DFT results

At the PBEsol level, orthorhombic Ba4Sr6PdPt (Pmmm) shows a unit cell volume (Z = 1) of 570.6 Å³.

According to AM05, cubic LiPdGa2 (Fm-3m) has a cell volume of 224.2 Å³ and a number of atoms in the cell of 16.